Computed values

r²SCAN run on rhombohedral ZnMg3S3Se (R3m, rhombohedral), biaxial ε_∥ = +1.5%, (11-20) plane (remark: without LO-TO splitting) finished: highest-frequency Γ mode without LO–TO splitting = 389 cm⁻¹
r2SCAN+U+rVV10 run on trigonal Cs3Ag2MnBr9 (P-3m1, trigonal) finished: electronic density of states at the Fermi level N(E_F) = 0.27 per eV per atom
r²SCAN run on tetragonal CaNi4Sb2 (I4/mcm, tetragonal) finished: ΔH_f = -0.38 eV atom⁻¹
r²SCAN run on monoclinic LiNb7O12 (P2_1/c, monoclinic) finished: effective electron mass at 15° to the [10−1] direction = 4.3 m_e, effective electron mass at 18° to the [101] direction = 18 m_e, electron effective mass along b = 20 m_e
MS0 run on rhombohedral Au2Ag3 (R-3m, rhombohedral) finished: calculated band-gap energy = 0.00 eV
r2SCAN+U run on monoclinic La2InGaO6 (P2_1/m, monoclinic), without spin polarization finished: ΔH_f = -2.94 eV atom⁻¹
r2SCAN + spin-orbit coupling run on tetragonal FePtInO6 (P4_2nm, tetragonal) finished: m_L(Fe) with spins along the c direction = 0.019 Bohr magnetons, m_L(Pt) with spins along the c direction = 0.064 Bohr magnetons, m_L(Fe) with spins along the a direction = 0.014 Bohr magnetons, m_L(Pt) with spins along the a direction = 0.056 Bohr magnetons
r2SCAN + spin-orbit coupling run on Ag3AsSe4 (I-42m), electrons (remark: The undoped crystal's own electrons and holes change the coefficient by 10 μV/K or more up to 10¹⁸ per cm³ at 300 K, up to 10¹⁹ at 600 K and up to 10²⁰ at 900 K, and the second set's often at heavier doping and lower temperature too. Those values hang on the gap, and on giving electrons and holes the same relaxation time. r2SCAN usually makes a gap too narrow. HSE06 gives these bands a gap of 0.56 eV) finished: (S²σ/τ)_max at T = 600 K subject to abs(S) ≥ 100 μV/K = 13 ×10¹⁰ W/(m K² s)
r2SCAN+U run on LiMnFeO4 (Imma) finished: energy above the convex hull = 19 meV per atom, density ρ = 4.26 g/cm³
r²SCAN run on CaH4As2O8 (P-1), (01-1) surface, ending in H (out of HO) over O (out of HO), O, half a plane of H, As, H (out of HO), O, O (out of HO) and O, from the bulk band edges finished: surface ionization potential (IP) = 7.51 eV
r2SCAN+rVV10 run on cubic Ta(110) on a cubic TaC(100) substrate finished: work of separation = 4.42 J/m², d_min (film–substrate) = 2.18 Å, contact potential V_c = 1.36 eV
r2SCAN+rVV10 run on Zr2TeS3 (C2/m) finished: electric field gradient V_zz at Te = 7.21 ×10²¹ V/m², Te-site field-gradient asymmetry parameter = 0.58